Computed values

* AgCuZnSnSe4 in I-4, F on Se's site: HSE06 hybrid DFT transition level above valence band (+1/-1) 0.63 eV, transition level below conduction band (+1/-1) 0.16 eV
* cubic diamond (carbon), palladium at a substitutional site: HSE06 hybrid DFT transition level above valence band (+2/+1) 1.03 eV, transition level below conduction band (+2/+1) 4.27 eV, transition level above valence band (+1/0) 2.30 eV, transition level below conduction band (+1/0) 3.01 eV, transition level above valence band (0/-1) 3.68 eV, transition level below conduction band (0/-1) 1.63 eV
* scandium iodide (ScI$_3$) in R-3, rhombohedral, iodine vacancy defect: r²SCAN+rVV10 with HSE06 band edges transition level above valence band (+1/0) 2.29 eV, transition level below conduction band (+1/0) 0.75 eV
* SrTiO3 in R-3c, interstitial O: HSE06 hybrid DFT (remark: further charges may be stable; By its imaginary polar vibration the perfect crystal would distort at 0 K, and these numbers are for the undistorted form) transition level above valence band (0/-2) 2.26 eV, transition level below conduction band (0/-2) 1.14 eV
* 4H-silicon carbide, substitutional chlorine impurity at the carbon site adjacent to a substitutional phosphorus impurity at the carbon site: r2SCAN meta-GGA (remark: Cl_C–P_C(+4) may not be converged) transition level above valence band (+4/+3) 0.85 eV
* ZnTaO$_3$F in P-1, triclinic, oxygen vacancy defect, Wyckoff position 2i (0.24, 0.31, 0.5): DD-RSH-CAM (remark: further charges may be stable) transition level above valence band (-1/-2) 7.73 eV
* reidite (zirconium silicate) in I4$_1$/a, tetragonal, hydrogen in an interstitial position: HSE06 hybrid DFT transition level above valence band (+1/-1) 4.68 eV, transition level below conduction band (+1/-1) 1.30 eV
* tetragonal terbium phosphate, native terbium interstitial: r²SCAN with HSE06 band edges (remark: 4f levels left out) transition level above valence band (+3/+1) 3.99 eV, transition level below conduction band (+3/+1) 3.89 eV, transition level above valence band (+1/-1) 5.30 eV, transition level below conduction band (+1/-1) 2.58 eV, transition level above valence band (-1/-3) 6.37 eV
* aluminum nitride (AlN), substitutional yttrium impurity at the aluminum site adjacent to hydrogen in an interstitial position: r2SCAN meta-GGA transition level above valence band (+1/-1) 2.79 eV
* m-hafnium oxide, substitutional barium impurity at the hafnium site adjacent to a substitutional nitrogen impurity at the oxygen site: PBE0 transition level above valence band (+2/-1) 2.37 eV, transition level above valence band (-1/-3) 3.54 eV
* MgZn3S4 in P-43m, F on S's site: r²SCAN with HSE06 band edges transition level above valence band (+1/-1) 2.78 eV, transition level below conduction band (+1/-1) 0.79 eV
* K$_8$At$_5$Br$_3$ in R-3m, rhombohedral, substitutional oxygen impurity at the bromine site: r²SCAN+rVV10 with HSE06 band edges transition level above valence band (+1/0) 0.81 eV, transition level below conduction band (+1/0) 3.21 eV, transition level above valence band (0/-1) 1.72 eV, transition level below conduction band (0/-1) 2.29 eV
* zinc oxide (ZnO), substitutional silver impurity at the zinc site adjacent to a substitutional fluorine impurity at the oxygen site: HSE06 hybrid DFT transition level above valence band (+1/0) 0.75 eV, transition level below conduction band (+1/0) 1.78 eV
* CsOH·2H$_2$O in Pca2$_1$, orthorhombic, substitutional praseodymium impurity at the cesium site: HSE06 hybrid DFT (remark: further charges may be stable; 4f levels left out) transition level above valence band (+2/0) 5.45 eV, transition level below conduction band (+2/0) 0.97 eV
* Mg$_2$Al$_2$S$_5$ in P-3m1, trigonal, sulfur antisite on the aluminum site: HSE06 hybrid DFT transition level above valence band (+1/0) 0.16 eV, transition level below conduction band (+1/0) 2.78 eV, transition level above valence band (0/-1) 0.70 eV, transition level below conduction band (0/-1) 2.24 eV, transition level above valence band (-1/-2) 1.97 eV, transition level below conduction band (-1/-2) 0.97 eV
* BaPdTeO$_6$ in P312, trigonal, native tellurium interstitial: r²SCAN with HSE06 band edges (remark: further charges may be stable) transition level above valence band (+1/0) 2.14 eV, transition level below conduction band (+1/0) 1.18 eV